Calculated properties

PBE0 predicts that the Mg_In–N_O complex in cubic In2O3 has a transition level above valence band (+2/+1) of 2.33 eV and a transition level above valence band (+1/-1) of 2.73 eV. r2SCAN gives Mg2GaO2(BO3) (Pbam) an elastic constant (C44) of 50.9 GPa, an elastic constant (C55) of 54.2 GPa and an elastic constant (C66) of 139 GPa. r2SCAN gives Sc3Mg2Pd2 (C2/m) an elastic constant (C46) of -3.3 GPa. r2SCAN gives Ti4ZnInO2 (P-6m2) a quadrupole coupling size (In) of 372 MHz, a highest NQR line (In) of 62.0 MHz, a field gradient Vzz (O) of -0.74 ×10²¹ V/m², a field gradient's asymmetry (O) of 0.00, a quadrupole coupling size (O) of 0.459 MHz and a highest NQR line (O) of 0.138 MHz. r2SCAN gives AuCoS2 (R-3m, rhombohedral) a volume of 16.8 Å³/atom. r2SCAN predicts that Y5Co2In4 (Pbam, orthorhombic) has a computed band gap of 0.00 eV. r²SCAN+rVV10 predicts that AgPb2Br5 (C2/c, monoclinic) has a rms displacement along one axis at 0 K (Ag) of 0.057 Å, a rms displacement along one axis at 0 K (Pb) of 0.047 Å and a rms displacement along one axis at 0 K (Br) of 0.053 Å. r2SCAN predicts that BaCa3(CO3)4 (R32, rhombohedral) has a field gradient Vzz (Ba) of -8.44 ×10²¹ V/m², a field gradient's asymmetry (Ba) of 0.00, a quadrupole coupling size (Ba) of 48.2 MHz, a highest NQR line (Ba) of 24.1 MHz, a field gradient Vzz (Ca) of -1.08 ×10²¹ V/m² and a field gradient's asymmetry (Ca) of 0.71. rVV10 gives C6FI2N3O6 (C2, monoclinic) (under uniaxial strain of -1% in the [001] direction) an energy relative to the unstrained cell of 0.086 meV/atom and a uniaxial stress, positive in tension of -0.169 GPa. r²SCAN+rVV10 gives cubic Si(100) with a cubic Na2S(111) overlayer, coincidence cell 2 a work of separation of 0.757 J/m², a shortest distance across of 2.25 Å and an interface dipole of -3.09 eV. r2SCAN gives TbTmO2(OH)2 (Pm, monoclinic) an electron mass (along b) of 0.41 m_e, an electron mass (normal to the bc plane) of 0.50 m_e and an electron mass (along c) of 0.55 m_e. r2SCAN predicts that KBeScSe3 (Cmcm, orthorhombic) has an electron mass (along a) of 0.36 m_e, an electron mass (along c) of 1.7 m_e and an electron mass (along b) of 2.7 m_e. PBEsol gives Ba2Cu2CoO2S2 (I4/mmm, tetragonal) (under 12 GPa) a lowest optical phonon at the zone centre (negative if imaginary) of 92.54 cm⁻¹. r²SCAN+rVV10 with HSE06 band edges predicts that the fcc Cu(111)/trigonal SrGeTeO6(0001) interface (remark: this method failed a lab check: a barrier's change between two metals on one substrate) has an electron barrier of 3.66 eV and a hole barrier of 1.59 eV. rev-vdW-DF2 predicts that Sn3SiS4Se4 (P2/m, monoclinic) has a mean electron mass of 0.34 m_e. r2SCAN gives Na2InGaS4 (I-4, tetragonal) a density of 3.024 g/cm³, a mean distance to the nearest neighbour of 2.429 Å, a lattice constant a of 6.400 Å, a lattice constant c of 9.618 Å and a mean distance from the S site to its 4 nearest neighbours of 2.576 Å.